Computed values

- ordered Si<sub>0.5</sub>Sn<sub>0.5</sub> [Cm]: GFN1-xTB (tight binding) mean atomic volume 27.1 Å^3/atom